## PdSr2O3 (space group #71), n-type conduction
HSE06+SOC results
Seebeck coefficient S at T = 600 K and doping concentration 1e+18 cm⁻³: -672 μV/K
Seebeck coefficient S at T = 600 K and doping concentration 1e+19 cm⁻³: -473 μV/K
Seebeck coefficient S at T = 600 K and doping concentration 1e+20 cm⁻³: -276 μV/K
Seebeck coefficient S at T = 600 K and doping concentration 1e+21 cm⁻³: -88 μV/K

## orthorhombic GeSe, n-type conduction
HSE06+SOC results
Seebeck coefficient S at T = 600 K and doping concentration 1e+18 cm⁻³: -630 μV/K
Seebeck coefficient S at T = 600 K and doping concentration 1e+19 cm⁻³: -433 μV/K
Seebeck coefficient S at T = 600 K and doping concentration 1e+20 cm⁻³: -246 μV/K
Seebeck coefficient S at T = 600 K and doping concentration 1e+21 cm⁻³: -85 μV/K